alpha-SrTa2O6 / Boltzmann equation in r²SCAN / coherence fraction κC/(κP + κC) at 300 K from r2SCAN BTE calculations 10.95 % / mean fractional phonon linewidth at T = 300 K from r²SCAN Boltzmann transport calculations 2.05 %
defect chalcopyrite CdAl2Se4 [I-4] / Boltzmann equation in r²SCAN+rVV10 / coherence fraction κC/(κP + κC) at 300 K from r2SCAN BTE calculations 1.10 % / highest-to-lowest directional ratio of lattice thermal conductivity κl at 300 K obtained by solving the BTE with r2SCAN force constants 1.03 / lowest directional κL at 300 K (r2SCAN, phonon BTE) 4.80 W/m·K / mean fractional phonon linewidth at T = 300 K from r²SCAN Boltzmann transport calculations 1.02 % / average lattice thermal conductivity at 300 K from the Boltzmann transport equation with r2SCAN 4.84 W/m·K / average κ_lat (r2SCAN+vdW, 300 K, grain size 20 nm) 1.31 W/m·K
Cu2CdSiTe2Se2 [Fmm2] / Boltzmann equation in r²SCAN+rVV10 / coherence fraction κC/(κP + κC) at 300 K from r2SCAN BTE calculations 3.27 % / highest-to-lowest directional ratio of lattice thermal conductivity κl at 300 K obtained by solving the BTE with r2SCAN force constants 1.23 / lowest directional κL at 300 K (r2SCAN, phonon BTE) 2.79 W/m·K / mean fractional phonon linewidth at T = 300 K from r²SCAN Boltzmann transport calculations 2.83 % / average lattice thermal conductivity at 300 K from the Boltzmann transport equation with r2SCAN 3.19 W/m·K
ordered Ga0.2Al0.8Sb [Imm2] / Boltzmann equation in r²SCAN+rVV10 / coherence fraction κC/(κP + κC) at 300 K from r2SCAN BTE calculations 0.46 % / highest-to-lowest directional ratio of lattice thermal conductivity κl at 300 K obtained by solving the BTE with r2SCAN force constants 1.28 / lowest directional κL at 300 K (r2SCAN, phonon BTE) 32.62 W/m·K / mean fractional phonon linewidth at T = 300 K from r²SCAN Boltzmann transport calculations 0.32 % / direction-averaged lattice thermal conductivity κL at 300 K from dispersion-corrected r2SCAN 37.0 W/m·K